Within r2SCAN, Li5Cu2Al2 (space group P-3m1, no. 164) is found to have a conventional cell volume of 127.9 Å³ and a number of atoms in the cell of 9.
Within r²SCAN+rVV10, NaMoAsS (space group Pm, no. 6) is found to have a conventional cell volume (Z = 2) of 144.3 Å³.
Within r2SCAN, Hf4ScGaN2 (space group P-6m2) is found to have a conventional cell volume of 131.5 Å³, a number of formula units Z of 1 and a volume per atom of 16.44 Å³.
GaBP2 (space group R3m, no. 160) was studied in PBEsol+D3(BJ), where its conventional cell volume (hexagonal axes) equals 186.4 Å³ and its number of atoms in the cell equals 12.
Pt2Cu3Al5 (space group P4/mmm, no. 123) was studied in PBEsol, where its conventional cell volume equals 135.8 Å³ and its number of atoms in the cell equals 10.
WCu5 (space group P6322) was studied in PBEsol, where its conventional cell volume (Z = 2) equals 146.5 Å³ and its volume per atom equals 12.21 Å³.
Pb3GeS3Se (space group R3m, no. 160) was studied in HSE06, where its conventional cell volume (hexagonal axes, Z = 3) equals 614.6 Å³.
CsKSn2O3 (space group R-3m, no. 166) was studied in HSE06+D3, where its conventional cell volume (hexagonal axes, 21 atoms) equals 479.9 Å³.
GaAl2N3 (space group Cm, no. 8) was studied in r2SCAN, where its conventional cell volume (24 atoms) equals 257.5 Å³.
Pb4SSe2Te (space group C2/m, no. 12) was studied in r2SCAN, where its conventional cell volume equals 480.1 Å³, its number of formula units Z equals 2 and its volume per atom equals 30.00 Å³.
La2EuO2F4 (space group P-3m1) was studied in r2SCAN, where its conventional cell volume (9 atoms) equals 144.6 Å³.
BaCeAgSeS2 (space group Cmcm, no. 63) was studied in r²SCAN+rVV10, where its conventional cell volume equals 642.5 Å³, its number of formula units Z equals 4 and its volume per atom equals 26.77 Å³.